First-principles data

## TiIrCu (space group No. 107)
r2SCAN+rVV10 results
cell volume: 82.58 Å³
number of atoms in the cell: 6

## HfZr₂TiO₈ (space group No. 8)
WC results
cell volume: 323.1 Å³
number of atoms in the cell: 24

## cadmium tetraphosphide (space group No. 14)
PET-OMAD-S (machine-learned potential) results
cell volume (Z = 2): 201.0 Å³
volume per atom: 20.10 Å³

## TiRh₂ (space group No. 65)
DFT-PBEsol results
cell volume (Z = 4): 167.9 Å³
volume per atom: 13.99 Å³

## Ca₂Pd₃Si (space group No. 166)
DFT (LDA) results
cell volume (hexagonal axes): 309.8 Å³
number of formula units Z: 3

## Lu₂AsBi (space group No. 166)
optB86b-vdW results
cell volume (hexagonal axes, 12 atoms): 309.6 Å³

## zirconium triiodide (space group No. 59)
DFT-r2SCAN results
cell volume (16 atoms): 668.0 Å³

## CdIn2S4 (space group Fd-3m)
DFT (LDA) results
cell volume (56 atoms): 1235 Å³

## Mn₂TaMoO₆ (space group No. 14)
r2SCAN+U results
cell volume: 227.0 Å³
number of atoms in the cell: 20
volume per atom: 11.35 Å³

## post-perovskite CaPtO₃
r2SCAN+rVV10 results
cell volume (20 atoms): 226.0 Å³

## Ga₂AsSb (space group No. 39)
DFT-r2SCAN results
cell volume: 820.8 Å³
number of formula units Z: 8

## Li₃IrPt₄ (space group No. 156)
r2SCAN+rVV10 results
cell volume (Z = 1): 110.9 Å³
volume per atom: 13.86 Å³

## zinc-blende ZnS (space group No. 216)
PBE+D4 results
cell volume: 156.5 Å³
number of formula units Z: 4

## NiInGe (space group No. 11)
DFT-r2SCAN results
cell volume (Z = 8): 433.9 Å³

## KNaS (space group No. 129)
AM05 results
cell volume: 156.4 Å³
number of atoms in the cell: 6
volume per atom: 26.06 Å³

## Zn₂GaSbN₄ (space group No. 14)
r2SCAN+rVV10 results
cell volume: 409.3 Å³
number of formula units Z: 4
volume per atom: 12.79 Å³

## C15 ZrZn₂ (space group No. 227)
DFT (LDA) results
cell volume (Z = 8): 374.6 Å³

## HfIrCu (space group No. 63)
DFT (LDA) results
cell volume (12 atoms): 184.2 Å³

## Sr₂MnIF₅ (space group No. 12)
DFT-r2SCAN results
cell volume (18 atoms): 326.9 Å³

## SiGe₂N₄ (space group No. 11)
PET-MAD-S 1.6 (machine-learned potential) results
cell volume: 162.8 Å³
number of atoms in the cell: 14

## K₆Na₆BiSb₃ (space group No. 8)
DFT-r2SCAN results
cell volume (Z = 2): 1151 Å³
volume per atom: 35.97 Å³

## NaCrMo₂O₈ (space group No. 15)
r2SCAN+U results
cell volume: 696.5 Å³
number of atoms in the cell: 48

## SnGe (space group No. 12)
DFT-PBE results
cell volume: 191.0 Å³
number of formula units Z: 4
volume per atom: 23.87 Å³

## LiPdGa (space group No. 164)
DFT-r2SCAN results
cell volume (Z = 2): 83.88 Å³

## Na₅SrTaP₄ (space group No. 9)
DFT-r2SCAN results
cell volume (44 atoms): 1100 Å³

## Y₆SbTe₃Se₂ (space group No. 12)
r2SCAN+rVV10 results
cell volume: 655.0 Å³
number of atoms in the cell: 24

## Ti3NbCo4Cu2 (space group Amm2)
PET-OMat-S (machine-learned potential) results
cell volume: 270.6 Å³
number of atoms in the cell: 20
volume per atom: 13.53 Å³

## Na₄CdAs₂ (space group No. 166)
PET-OMAD-S+D3(BJ) (machine-learned potential) results
cell volume (hexagonal axes): 552.8 Å³
number of formula units Z: 3

## KMgInCl₆ (space group No. 163)
r2SCAN+rVV10 results
cell volume (18 atoms): 493.7 Å³

## LaZnAl (space group Ima2)
DFT-r2SCAN results
cell volume (12 atoms): 276.7 Å³

## KSrYF₆ (space group No. 44)
DFT-r2SCAN results
cell volume: 279.4 Å³
number of atoms in the cell: 18
volume per atom: 15.52 Å³

## dinickel germanide (space group No. 62)
PET-OMat-S (machine-learned potential) results
cell volume (Z = 4): 142.7 Å³
volume per atom: 11.90 Å³